{"compound": "NiCoGeO₄", "space_group": "No. 74", "system": "at 600 K", "method": "r2SCAN+U", "κ_L,a [W/mK]": 13, "lattice thermal conductivity along [010] [W/mK]": 13, "κ_L,c [W/mK]": 13}
{"compound": "calcium hexafluoroplatinate", "space_group": "No. 163", "system": "at 300 K", "method": "r2SCAN meta-GGA", "phonon thermal conductivity (κ_ph) [W/mK]": 2.1, "lattice thermal conductivity without isotope scattering [W/mK]": 2.1, "lattice contribution to the thermal conductivity with 100 nm grains [W/mK]": 1.9, "lattice thermal diffusivity [mm²/s]": 0.89, "C_V per unit volume [MJ/(m³ K)]": 2.36, "C_v-weighted anharmonic phonon linewidth as % of frequency": 4.5}
{"compound": "SrMgGe₂O₆", "space_group": "No. 15", "system": "at 300 K", "method": "r2SCAN meta-GGA", "κ_L,a [W/mK]": 5.4, "lattice thermal conductivity along [010] [W/mK]": 4.5, "κ_L,c [W/mK]": 5.7}
{"compound": "nickel(II) arsenate", "space_group": "No. 2", "system": "at 600 K", "method": "r2SCAN+U", "κ_L,a [W/mK]": 2.8, "lattice thermal conductivity along [010] [W/mK]": 2.7, "κ_L,c [W/mK]": 2.5}
{"compound": "Rb₂NaP", "space_group": "No. 194", "system": "at 300 K", "method": "r2SCAN+rVV10", "phonon thermal conductivity (κ_ph) [W/mK]": 1.0, "lattice thermal conductivity without isotope scattering [W/mK]": 1.0, "lattice contribution to the thermal conductivity with 100 nm grains [W/mK]": 0.87, "lattice thermal diffusivity [mm²/s]": 0.84, "C_V per unit volume [MJ/(m³ K)]": 1.22, "C_v-weighted anharmonic phonon linewidth as % of frequency": 5.0}
{"compound": "monoclinic Sr₂CaWO₆", "system": "at 300 K", "method": "r2SCAN meta-GGA", "phonon thermal conductivity (κ_ph) [W/mK]": 2.7, "lattice thermal conductivity without isotope scattering [W/mK]": 2.7, "lattice contribution to the thermal conductivity with 100 nm grains [W/mK]": 2.1, "lattice thermal diffusivity [mm²/s]": 1.1, "C_V per unit volume [MJ/(m³ K)]": 2.40, "C_v-weighted anharmonic phonon linewidth as % of frequency": 3.4}
{"compound": "Ba₂CuPO", "space_group": "No. 11", "system": "at 300 K", "method": "r2SCAN meta-GGA", "κ_L,a [W/mK]": 2.1, "lattice thermal conductivity along [010] [W/mK]": 3.2, "κ_L,c [W/mK]": 2.3}
{"compound": "Au₃SnP₇", "space_group": "No. 11", "system": "at 300 K", "method": "r2SCAN meta-GGA", "phonon thermal conductivity (κ_ph) [W/mK]": 1.6, "lattice thermal conductivity without isotope scattering [W/mK]": 1.6, "lattice contribution to the thermal conductivity with 100 nm grains [W/mK]": 1.0, "lattice thermal diffusivity [mm²/s]": 0.83, "C_V per unit volume [MJ/(m³ K)]": 1.87, "C_v-weighted anharmonic phonon linewidth as % of frequency": 2.2}
{"compound": "CaCoOS", "space_group": "No. 186", "system": "at 300 K", "method": "r2SCAN meta-GGA", "phonon thermal conductivity (κ_ph) [W/mK]": 9.1, "lattice thermal conductivity without isotope scattering [W/mK]": 9.2, "lattice contribution to the thermal conductivity with 100 nm grains [W/mK]": 6.2, "lattice thermal diffusivity [mm²/s]": 4.3, "C_V per unit volume [MJ/(m³ K)]": 2.15, "C_v-weighted anharmonic phonon linewidth as % of frequency": 1.2}
{"compound": "CuMg(SeO₄)₂", "space_group": "No. 14", "system": "at 600 K", "method": "r2SCAN meta-GGA", "phonon thermal conductivity (κ_ph) [W/mK]": 2.2, "lattice thermal conductivity without isotope scattering [W/mK]": 2.2, "lattice contribution to the thermal conductivity with 100 nm grains [W/mK]": 1.9, "lattice thermal diffusivity [mm²/s]": 0.76, "C_V per unit volume [MJ/(m³ K)]": 2.96, "C_v-weighted anharmonic phonon linewidth as % of frequency": 4.9}
{"compound": "barium zincate", "space_group": "No. 63", "system": "at 300 K", "method": "r2SCAN meta-GGA", "phonon thermal conductivity (κ_ph) [W/mK]": 4.9, "lattice thermal conductivity without isotope scattering [W/mK]": 4.9, "lattice contribution to the thermal conductivity with 100 nm grains [W/mK]": 3.3, "lattice thermal diffusivity [mm²/s]": 2.1, "C_V per unit volume [MJ/(m³ K)]": 2.33, "C_v-weighted anharmonic phonon linewidth as % of frequency": 3.1}
{"compound": "LuTiO₃ perovskite", "system": "at 300 K", "method": "r2SCAN+U", "phonon thermal conductivity (κ_ph) [W/mK]": 4.4, "lattice thermal conductivity without isotope scattering [W/mK]": 4.5, "lattice contribution to the thermal conductivity with 100 nm grains [W/mK]": 3.2, "lattice thermal diffusivity [mm²/s]": 1.5, "C_V per unit volume [MJ/(m³ K)]": 2.90, "C_v-weighted anharmonic phonon linewidth as % of frequency": 2.5}
{"compound": "Mg5Ni3O8", "space_group": "R-3m", "system": "at 300 K", "method": "r2SCAN+U", "phonon thermal conductivity (κ_ph) [W/mK]": 23, "lattice thermal conductivity without isotope scattering [W/mK]": 24, "lattice contribution to the thermal conductivity with 100 nm grains [W/mK]": 13, "lattice thermal diffusivity [mm²/s]": 6.8, "C_V per unit volume [MJ/(m³ K)]": 3.42, "C_v-weighted anharmonic phonon linewidth as % of frequency": 0.99}
{"compound": "Zr₅Sb₃S", "space_group": "No. 193", "system": "at 300 K", "method": "r2SCAN meta-GGA", "remark": "metallic, and in good metals electrons carry most of the heat; the lattice part leaves out scattering by electrons, so may be too high", "κ_L,a [W/mK]": 3.5, "lattice thermal conductivity along [010] [W/mK]": 3.5, "κ_L,c [W/mK]": 3.9}
{"compound": "Sr3MgGeN4", "space_group": "Pnna", "system": "at 600 K", "method": "r2SCAN meta-GGA", "phonon thermal conductivity (κ_ph) [W/mK]": 2.1, "lattice thermal conductivity without isotope scattering [W/mK]": 2.1, "lattice contribution to the thermal conductivity with 100 nm grains [W/mK]": 1.7, "lattice thermal diffusivity [mm²/s]": 0.87, "C_V per unit volume [MJ/(m³ K)]": 2.39, "C_v-weighted anharmonic phonon linewidth as % of frequency": 4.2}
{"compound": "Y₂CS", "space_group": "No. 166", "system": "at 300 K", "method": "r2SCAN meta-GGA", "phonon thermal conductivity (κ_ph) [W/mK]": 12, "lattice thermal conductivity without isotope scattering [W/mK]": 12, "lattice contribution to the thermal conductivity with 100 nm grains [W/mK]": 8.1, "lattice thermal diffusivity [mm²/s]": 6.4, "C_V per unit volume [MJ/(m³ K)]": 1.91, "C_v-weighted anharmonic phonon linewidth as % of frequency": 1.5}